Computed values

When Hf2ZrS6 (space group P-3m1, No. 164) is calculated with LDA, the unit cell volume (Z = 1) is 186.0 Å³ and the volume per atom is 20.67 Å³. We ran r2SCAN on ReAlGe (space group P4/nmm, No. 129) and found that its volume of the conventional unit cell (Z = 2) is 85.92 Å³. When AsGa2AlN4 (space group Pm, No. 6) is calculated with PBE, the cell volume V is 98.54 Å³ and the number of formula units Z is 1. We ran HSE06+D3 on Al2SeS (space group Cm) and found that its volume of the conventional unit cell is 204.2 Å³, its number of formula units Z is 2 and its volume per atom is 25.53 Å³. When Sn3SiO8 (space group P2/m) is calculated with PBE, the cell volume (12 atoms) is 137.0 Å³. We ran r2SCAN on FeNiAs4 (space group P2/m, No. 10) and found that its unit cell volume (6 atoms) is 94.38 Å³. When rock-salt GdAs is calculated with HSE06, the unit cell volume (Z = 4) is 204.1 Å³ and the volume per atom is 25.51 Å³. When HoMnRh (space group Pnma) is calculated with PBE, the unit cell volume (Z = 4) is 227.9 Å³ and the volume per atom is 18.99 Å³. When Ruddlesden-Popper Sr2ZrO4 is calculated with r2SCAN, the cell volume V is 217.3 Å³ and the number of atoms in the cell is 14. We ran r2SCANh on ordered Be2GaGe1.5Si0.5N5 (space group P21, No. 4) and found that its unit-cell volume (40 atoms) is 375.6 Å³. When ordered SnHf0.5Zr0.5S3 (space group Pmc21, No. 26) is calculated with PBEsol, the unit cell volume is 458.6 Å³ and the number of atoms in the cell is 20. We ran r2SCAN+U on SrTmCuFeO5 (space group P4mm, No. 99) and found that its unit cell volume (Z = 1) is 110.1 Å³.